Computed values

[r2SCAN meta-GGA] HfNiPdPt (space group Pmmm): interband ε_2 at 0.5 eV = 0.03, interband ε_2 at 0.75 eV = 1.1, interband ε_2 at 1 eV = 7.2, interband ε_2 at 1.25 eV = 16, interband ε_2 at 1.5 eV = 25, interband ε_2 at 2 eV = 41
[r2SCAN meta-GGA] RbTbO2 (space group R-3m): V_zz at the Rb nucleus = -12.4 ×10²¹ V/m², η of the EFG at Rb = 0.00, size of the Rb NMR quadrupolar coupling C_Q = 39.9 MHz, Rb NQR frequency ν_NQR (highest line) = 19.9 MHz
[r²SCAN with HSE06 band edges] Sc3Se6Y (space group P21/m), Zr(Sc) defect, 2e Wyckoff site, (x, y, z) = (0.71, 0.25, 0.98): (+/0) defect level above the top of the valence band = 1.14 eV, (+/0) defect level below the bottom of the conduction band = 0.03 eV
[r²SCAN+rVV10] Pm-3m NdCd(100) on I4/mmm Ba4As2O(001) (remark: this method failed a lab check: work of separation): W_sep = 0.91 J m-2
[r²SCAN+rVV10] melt-quenched amorphous Al0.6Hf0.26Sr0.14O1.56 (remark: a learned potential made the glass): material density = 5.216 g/cm^3, Young modulus = 126.347 GPa, avg. CN of cations = 5.284, average distance between bonded atoms = 2.044 Å, E_form = -3.382 eV/atom
[HSE12] Lu4HfZrN6 (space group C2/m): density of states within about 0.4 eV of the Fermi energy = 0.136 states/eV per atom, Lu2HfN3–Lu2ZrN3 mixing energy (P-3m1 endmembers as reference) = -0.610 meV per atom
[r2SCAN meta-GGA] (321)-oriented BCo7 surface (space group Im-3m) (remark: perhaps lowered by a distortion): surface energy σ = 2.1 J m-2
[r²SCAN+rVV10] C22H12N2O2S (space group P-1): hole effective mass along a direction 6° from [1−1−1] = 5.3 m_0, m_h* (21° from a*) = 12 m_0
[HSEsol] CoNb3S6 (space group P6322), Sn(Nb) defect (site 1 of 2), substituted fraction x = 1/12 (remark: doubtful: a missing or small moment may come from starting with too little spin, or none): density of states within about 0.4 eV of the Fermi energy = 0.229 states/eV per atom
[HSE06 hybrid DFT] Bi4CdO12Sr3 (space group P1): calculated E_g^dir = 2.26 eV, D_calc = 7.74 g/cm^3, formation energy with respect to competing phases = 38 meV per atom
[r2SCAN meta-GGA] KBaHg6 (space group Amm2): incompressibility = 21 GPa
[r2SCAN meta-GGA] AlNi9Sn2 (space group P4/mmm): Ni 3d contribution to N(E_F) in states per eV per Ni atom = 0.56, Al 3p contribution to N(E_F) in states per eV per Al atom = 0.13, Sn 5s contribution to N(E_F) in states per eV per Sn atom = 0.066, Sn 5p contribution to N(E_F) in states per eV per Sn atom = 0.13